With r²SCAN, we obtain for the iridium boride Ir3B2 (space group Imma, orthorhombic) an elastic stiffness constant C11 of 512 GPa, an elastic stiffness constant C12 of 185 GPa, an elastic stiffness constant C13 of 226 GPa, an elastic stiffness constant C22 of 574 GPa, an elastic stiffness constant C23 of 178 GPa and an elastic stiffness constant C33 of 574 GPa.
With r²SCAN, we obtain for La4MgZn3 intermetallic (space group Pmmm, orthorhombic) an elastic stiffness constant C11 of 64.8 GPa, an elastic stiffness constant C12 of 34.5 GPa, an elastic stiffness constant C13 of 35.7 GPa, an elastic stiffness constant C22 of 83.7 GPa, an elastic stiffness constant C23 of 13.2 GPa and an elastic stiffness constant C33 of 85.3 GPa.